Simulation summary

* trigonal ordered Mg0.5Zn0.5O (space group P3m1): MACE-MPA-0 (machine-learned potential) unit cell volume 49.04 Å³, number of atoms in the cell 4, volume per atom 12.26 Å³